Ag2Pd2RhO6 (C2/m) was studied in HSE06 hybrid DFT, where its sizes of the largest moments within atomic spheres (Pd) equals 0.32 μB.
K2Mn(SeO4)2·2H2O (P-1) was studied in HSE06 hybrid DFT, where its sizes of the largest moments within atomic spheres (Mn) equals 4.28 μB.